Calculated properties

* BaPd$_{2}$SbP in I4/mmm: r2SCAN interband imaginary permittivity ε″ at 0.5 eV 39, interband imaginary permittivity ε″ at 0.75 eV 26, interband imaginary permittivity ε″ at 1 eV 18, interband imaginary permittivity ε″ at 1.25 eV 15, interband imaginary permittivity ε″ at 1.5 eV 11, interband imaginary permittivity ε″ at 2 eV 9.8
* Ca$_{2}$Zn$_{3}$GaGe$_{4}$ in P$\bar{4}$m2: r2SCAN interband imaginary permittivity ε″ at 3 eV 21, interband imaginary permittivity ε″ at 5 eV 6.6
* LaPtZnGa$_{2}$ in Imm2: r2SCAN interband imaginary permittivity ε″ at 3 eV 11, interband imaginary permittivity ε″ at 5 eV 8.2
* MgIr5 in R32: r2SCAN interband imaginary permittivity ε″ at 0.5 eV 153, interband imaginary permittivity ε″ at 0.75 eV 100, interband imaginary permittivity ε″ at 1 eV 65, interband imaginary permittivity ε″ at 1.25 eV 50, interband imaginary permittivity ε″ at 1.5 eV 48, interband imaginary permittivity ε″ at 2 eV 34